First-principles data

With r2SCAN, we obtain for Sn-119 Moessbauer spectrometry of hexagonal Ta2Mn3Sn (space group P6_3/mmc) a chemical isomer shift of tin relative to SnO2 or CaSnO3 of 1.37 mm/s, a Sn quadrupole splitting of 0.65 mm/s, a main component Vzz of the EFG tensor at Sn of -6.91 ×10²¹ V/m² and an EFG asymmetry (Sn) of 0.91.
Calculations on Sn-119 Moessbauer spectrometry of orthorhombic BaNi5Sn2 (space group Immm) with r2SCAN yield a chemical isomer shift of tin relative to SnO2 or CaSnO3 of 1.78 mm/s, a Sn quadrupole splitting of 1.19 mm/s, a main component Vzz of the EFG tensor at Sn of -14.0 ×10²¹ V/m² and an EFG asymmetry (Sn) of 0.41.
Calculations on Sn-119 Moessbauer spectrometry of tetragonal NiCuSn (space group P4_2/mmc) with r2SCAN yield a chemical isomer shift of tin relative to SnO2 or CaSnO3 of 1.76 mm/s, a Sn quadrupole splitting of -2.85 mm/s, a main component Vzz of the EFG tensor at Sn of 33.9 ×10²¹ V/m² and an EFG asymmetry (Sn) of 0.31.
With r2SCAN, we obtain for Sn-119 Moessbauer spectrometry of hexagonal CoNi6Sn (space group P-6m2) a chemical isomer shift of tin relative to SnO2 or CaSnO3 of 1.30 mm/s, a Sn quadrupole splitting of -0.12 mm/s, a main component Vzz of the EFG tensor at Sn of 1.50 ×10²¹ V/m² and an EFG asymmetry (Sn) of 0.00.
With r2SCAN, we obtain for Sn-119 Moessbauer spectrometry of tetragonal BaRhSn2Ge (space group I4mm) a chemical isomer shift of tin relative to SnO2 or CaSnO3 of 2.13 mm/s, a Sn quadrupole splitting of -2.03 mm/s, a main component Vzz of the EFG tensor at Sn of 24.4 ×10²¹ V/m² and an EFG asymmetry (Sn) of 0.06.
With r2SCAN, we obtain for Sn-119 Moessbauer spectrometry of orthorhombic Rh6Zn5Sn (space group Cmmm) a chemical isomer shift of tin relative to SnO2 or CaSnO3 of 1.27 mm/s, a Sn quadrupole splitting of 0.05 mm/s, a main component Vzz of the EFG tensor at Sn of -0.62 ×10²¹ V/m² and an EFG asymmetry (Sn) of 0.59.
With r2SCAN, we obtain for Sn-119 Moessbauer spectrometry of cubic ytterbium stannate (Yb2Sn2O7) (space group Fd-3m) a chemical isomer shift of tin relative to SnO2 or CaSnO3 of 0.12 mm/s, a Sn quadrupole splitting of -0.89 mm/s, a main component Vzz of the EFG tensor at Sn of 10.8 ×10²¹ V/m² and an EFG asymmetry (Sn) of 0.00.
Calculations on the 119Sn Mössbauer spectrum of half-Heusler TiPtSn (space group F-43m) with r2SCAN yield a chemical isomer shift of tin relative to SnO2 or CaSnO3 of 1.45 mm/s and a Sn quadrupole splitting of 0.00 mm/s.
Calculations on Sn-119 Moessbauer spectrometry of orthorhombic Mg4AuSn2 (space group Cmmm) with r2SCAN yield a chemical isomer shift of tin relative to SnO2 or CaSnO3 of 2.32 mm/s, a Sn quadrupole splitting of 1.36 mm/s, a main component Vzz of the EFG tensor at Sn of -14.4 ×10²¹ V/m² and an EFG asymmetry (Sn) of 0.93.
Calculations on Sn-119 Moessbauer spectrometry of orthorhombic Ti12SnBi3 (space group Pmmm) with r2SCAN yield a chemical isomer shift of tin relative to SnO2 or CaSnO3 of 1.46 mm/s, a Sn quadrupole splitting of 0.10 mm/s, a main component Vzz of the EFG tensor at Sn of -1.18 ×10²¹ V/m² and an EFG asymmetry (Sn) of 0.17.